AuInTe2 (P1) | r²SCAN+D3(BJ) | conventional cell volume (8 atoms) 245.3 Å³
monoclinic C5H8N2O3 (P2_1, No. 4) | r²SCAN+rVV10 | conventional cell volume 292.3 Å³ | number of atoms in the cell 36 | volume per atom 8.120 Å³
wolframite-type MgMoO4 (P2/c, No. 13) | r²SCAN+rVV10 | conventional cell volume (Z = 2) 129.2 Å³
tetragonal Ti2Hf2VN5 (I4mm, No. 107) | PET-OMat-S (machine-learned potential) | conventional cell volume 209.1 Å³ | number of formula units Z 2
trigonal Sr4ZnO5 (P-3m1, No. 164) | r2SCAN | conventional cell volume (10 atoms) 175.9 Å³ | volume per atom 17.59 Å³
Sn2PtS3Se3 (Cm) | r²SCAN+rVV10 | conventional cell volume 417.7 Å³ | number of formula units Z 2 | volume per atom 23.20 Å³
Zr4Zn2O (C2/m) | PBEsol | conventional cell volume 238.8 Å³ | number of atoms in the cell 14 | volume per atom 17.06 Å³
monoclinic YCuSe2 (P2/m, No. 10) | PET-OMat-S (machine-learned potential) | conventional cell volume (Z = 2) 186.4 Å³
cubic SnO2 (Fd-3m, No. 227) | SevenNet-l3i5 (machine-learned potential) | conventional cell volume 739.1 Å³ | number of formula units Z 16
monoclinic Pb3Si3N8 (Pm, No. 6) | WC | conventional cell volume (Z = 1) 193.9 Å³
orthorhombic Ba4Fe3O7 (Imm2, No. 44) | r²SCAN+U | conventional cell volume 458.4 Å³ | number of formula units Z 2 | volume per atom 16.37 Å³
Sr3Zr2RuO9 (P-3m1) | r2SCAN | conventional cell volume 202.1 Å³ | number of atoms in the cell 15 | volume per atom 13.48 Å³
AgIn3Bi (P4/nmm) | r2SCAN | conventional cell volume 271.3 Å³ | number of atoms in the cell 10
monoclinic Au7In8SbSe16 (Pm, No. 6) | HSEsol | conventional cell volume 930.6 Å³ | number of formula units Z 1
HgO (R3m) | MACE-MPA-0 (machine-learned potential) | conventional cell volume (hexagonal axes, Z = 3) 112.4 Å³
orthorhombic InI (Cmcm, No. 63) | PBEsol | conventional cell volume (Z = 4) 277.2 Å³ | volume per atom 34.66 Å³
monoclinic Ir2Pb5 (C2/c, No. 15) | r2SCAN | conventional cell volume 689.2 Å³ | number of formula units Z 4 | volume per atom 24.61 Å³
tetragonal GeY2Te4 (I-4m2, No. 119) | r2SCAN | conventional cell volume (14 atoms) 455.5 Å³
tetragonal Ti4IrAu (P4/mmm, No. 123) | r²SCAN+D3(BJ)-ATM+SOC | conventional cell volume 95.82 Å³ | number of atoms in the cell 6
body-centered cubic Ba | r²SCAN+D4 | conventional cell volume 128.4 Å³ | number of atoms in the cell 2
trigonal CsGaAsH (P3m1, No. 156) | PET-OMat-S (machine-learned potential) | conventional cell volume (Z = 1) 102.7 Å³
rhombohedral Ag3O2 (R-3m, No. 166) | LDA | conventional cell volume (hexagonal axes, 15 atoms) 227.7 Å³
monoclinic Zr3Nb3C4 (C2, No. 5) | PET-OMAD-S (machine-learned potential) | conventional cell volume (Z = 2) 275.9 Å³ | volume per atom 13.80 Å³
orthorhombic SnSi3 (Imm2, No. 44) | vdW-DF3-opt1 | conventional cell volume 374.9 Å³ | number of atoms in the cell 16